hybrid DFT (HSE06) predicts that Mo₆BGe₂ in #162 has a unit-cell volume (Z = 1) of 147.9 Å³ and a volume per atom of 16.44 Å³.
DFT (PBE) gives InGa3P4 in P3m1 a unit-cell volume of 355.4 Å³ and a number of formula units Z of 2.
rev-vdW-DF2 predicts that GeBi₄Te₇ in #164 has a unit-cell volume of 400.2 Å³, a number of atoms in the cell of 12 and a volume per atom of 33.35 Å³.
SevenNet-0 (machine-learned potential) gives LiPtCu in #74 a unit-cell volume (12 atoms) of 184.4 Å³.
revPBE+D3(BJ) gives B₃As₂Sb in #44 a unit-cell volume (Z = 2) of 175.7 Å³.
DFT (PBEsol) gives Ba₂CuO₃ in #71 a unit-cell volume of 198.7 Å³, a number of formula units Z of 2 and a volume per atom of 16.56 Å³.
DFT (r2SCAN) predicts that Ce₄CuPt₃In₂ in #38 has a unit-cell volume of 455.1 Å³ and a number of formula units Z of 2.
DFT (PBEsol) gives Ti2RuAl in Fm-3m a unit-cell volume (16 atoms) of 238.0 Å³.
optB88-vdW predicts that SrMg₂Bi₂ in #69 has a unit-cell volume (20 atoms) of 626.4 Å³ and a volume per atom of 31.32 Å³.
DFT (PBE) gives TiWO₅ in #107 a unit-cell volume of 248.7 Å³ and a number of formula units Z of 2.
DFT (r2SCAN) gives NbVAl in #74 a unit-cell volume (12 atoms) of 186.7 Å³.
DFT (PBEsol) gives Ga13CN in R3m a unit-cell volume (hexagonal axes, Z = 3) of 858.0 Å³.